Computed values

2H-CuScO2 [P63/mmc], Co on Sc's site
functional: r2SCAN with HSE06 band edges
number of unpaired electrons in the 0 charge state: 0.00
number of unpaired electrons in the -1 charge state: 3
number of unpaired electrons in the -2 charge state: 2

Gd2Pt [Pnma]
functional: r²SCAN
elastic stiffness constant C11: 94.3 GPa
elastic stiffness constant C12: 53.3 GPa
elastic stiffness constant C13: 55.8 GPa
elastic stiffness constant C22: 97.0 GPa
elastic stiffness constant C23: 60.8 GPa
elastic stiffness constant C33: 104 GPa

Ag5F7 [P-1]
functional: r²SCAN
shear modulus: 10.6 GPa
elastic modulus (E): 30.1 GPa
Poisson's ratio σ: 0.42
D_calc: 6.47 g/cm³
bulk modulus B: 61.5 GPa
elastic anisotropy index Aᵁ: 3.2

Ag4Zn8In [Pmm2]
functional: r²SCAN
atomic volume: 16.4 Å3/atom

Y2Au12Si7 [P-3]
functional: r²SCAN
plasma energy: 3.24 eV
RMS Fermi velocity: 4.81 ×10⁵ m/s
interconnect figure of merit ρλ: 25.2 ×10⁻¹⁶ Ω m²
lowest Drude plasma frequency: 2.74 eV
ω_p,max: 4.07 eV
ρ_0λ along the best axis: 16.8 ×10⁻¹⁶ Ω m²

Sc2FeAl8 [P4/mmm]
functional: r²SCAN
atomic volume: 16.6 Å3/atom

MgAu3Al2 [P4/mmm]
functional: r²SCAN
energy width ΔE of the hyperbolic window: 0.00 eV
average imaginary part of the interband relative permittivity (800–2500 nm): 46

SrAu4Zn2 [I4/mmm]
functional: r²SCAN
plasma energy: 5.25 eV
RMS Fermi velocity: 8.44 ×10⁵ m/s
interconnect figure of merit ρλ: 17.2 ×10⁻¹⁶ Ω m²
lowest Drude plasma frequency: 5.19 eV
ω_p,max: 5.38 eV
ρ_0λ along the best axis: 17.2 ×10⁻¹⁶ Ω m²

GeSi64 [P-43m]
functional: r²SCAN
√⟨u²⟩ per Cartesian component for Ge at 298 K: 0.158 angstrom
√⟨u²⟩ per Cartesian component for Si at 298 K: 0.080 angstrom

RbSnSe2S [P-1]
functional: r2SCAN+rVV10
√⟨u²⟩ per Cartesian component for Rb at 0 K: 0.060 angstrom
√⟨u²⟩ per Cartesian component for Sn at 0 K: 0.041 angstrom
√⟨u²⟩ per Cartesian component for Se at 0 K: 0.051 angstrom
√⟨u²⟩ per Cartesian component for S at 0 K: 0.059 angstrom

Ag2CdSiO4 [I-4], electron carriers
functional: HSE06 + SOC
maximum power factor divided by relaxation time at room temperature: 2.4 ×10¹⁰ W/(m K² s)
maximum power factor divided by relaxation time at 600 K: 6.8 ×10¹⁰ W/(m K² s)
maximum power factor divided by relaxation time at 900 K: 12 ×10¹⁰ W/(m K² s)

Li4MnPtO6 [C2]
functional: r2SCAN+U
net magnetic moment μ: 0.25 μB per atom